RhLaCa2 (space group Cmcm)
functional: r²SCAN
volume of the unit cell (Z = 4): 511.2 Å³

Be2BaCl6 (space group P1)
functional: r2SCAN+rVV10
volume of the unit cell (9 atoms): 202.6 Å³

CuO (space group P63mc)
functional: MACE-MPA-0 (machine-learned potential)
remark: doubtful: it relaxed to a cell whose proportions differ from the given one's by over 8%
volume of the unit cell (Z = 2): 46.17 Å³
volume per atom: 11.54 Å³

BaHBrCl (space group Pm)
functional: PBEsol
volume of the unit cell (Z = 2): 206.8 Å³
volume per atom: 25.85 Å³

AlNiPtAs (space group Pmn21)
functional: PBE
volume of the unit cell: 121.6 Å³
number of atoms in the cell: 8

Ga4Sb3P (space group P-43m)
functional: MACE-MPA-0 (machine-learned potential)
volume of the unit cell: 218.2 Å³
number of atoms in the cell: 8

LaCl3 (space group Fm-3m)
functional: r²SCAN
volume of the unit cell: 360.2 Å³
number of atoms in the cell: 16

AuScLaSi2 (space group I-4m2)
functional: PET-MAD-S 1.6 (machine-learned potential)
volume of the unit cell (Z = 2): 208.4 Å³

Sr2CaIrO6 (space group Fm-3m)
functional: r²SCAN
volume of the unit cell: 555.6 Å³
number of formula units Z: 4

Ca3Zn2Si4 (space group C2/m)
functional: PBEsol
volume of the unit cell (18 atoms): 365.5 Å³

Sr2SeSO6 (space group Pm)
functional: MACE-MPA-0 (machine-learned potential)
volume of the unit cell (Z = 1): 155.2 Å³

SnGa3Pt2Ca2 (space group Cm)
functional: r²SCAN
volume of the unit cell: 318.9 Å³
number of atoms in the cell: 16

ordered K0.5Na0.5Ir2ZnGe2 (space group P4mm)
functional: r2SCAN+rVV10
volume of the unit cell: 226.6 Å³
number of atoms in the cell: 12

Pd2IrTe6 (space group P-31m)
functional: PBEsol
volume of the unit cell: 215.0 Å³
number of atoms in the cell: 9

ordered BaZr0.75Hf0.25O3 (space group P4/mmm)
functional: MACE-MPA-0 (machine-learned potential)
volume of the unit cell (20 atoms): 305.7 Å³

C3FN (space group P21/m)
functional: rVV10
remark: doubtful: two programs disagree under rVV10
volume of the unit cell (10 atoms): 149.2 Å³